Computed values

| Compound | Space group | Functional | Result |
|---|---|---|---|
| Hf2PdH2 | I4/mmm | PET-MAD-S 1.6 (machine-learned potential) | volume of the conventional unit cell (10 atoms) 124.3 Å³ |
| lithium aluminate | I4_1/amd | HSE06 | volume of the conventional unit cell 123.8 Å³; number of atoms in the cell 16; volume per atom 7.740 Å³ |